Computed values

When Al2In2GaP5 (space group Pm) is calculated with PBE, the conventional cell volume is 458.8 Å³, the number of atoms in the cell is 20 and the volume per atom is 22.94 Å³.
When InGaScAs3 (space group I4mm) is calculated with MACE-MPA-0 (machine-learned potential), the conventional cell volume (Z = 2) is 271.4 Å³.
When ordered GeHgS0.5Te1.5 (space group P4/mmm) is calculated with vdW-DF2, the conventional cell volume (8 atoms) is 252.6 Å³.
When AgGaSiO5 (space group P2) is calculated with r²SCAN, the conventional cell volume (48 atoms) is 781.0 Å³ and the volume per atom is 16.27 Å³.
When VNb2CN2 (space group P-6m2) is calculated with MACE-MPA-0 (machine-learned potential), the conventional cell volume (6 atoms) is 62.69 Å³.
When rock-salt LaTe (space group Fm-3m) is calculated with PBE, the conventional cell volume (8 atoms) is 272.4 Å³.
When Dy4Mg7Ge6 (space group C2/m) is calculated with r²SCAN, the conventional cell volume is 733.7 Å³, the number of atoms in the cell is 34 and the volume per atom is 21.58 Å³.
When Nb2Ru (space group P4/mmm) is calculated with GAM, the conventional cell volume (Z = 2) is 100.3 Å³.